Simulation summary

crystal & symmetry & theory & cell volume V [Å³] & number of atoms in the cell & volume per atom [Å³] \\
\hline
Cu4 O1 S3 & No. 121 & HSE06 & 256.5 & 16 & 16.03 \\